Calculated properties

Crystal & Space group & Method & Result \\
\hline
Mg4Se3S5 & P1 & MACE-MPA-0 (machine-learned potential) & conventional cell volume 269.0 Å³; number of formula units Z 1 \\
Sr2ZnAl7 & P-4m2 & DFT (r2SCAN) & cell volume V 218.3 Å³; number of atoms in the cell 10 \\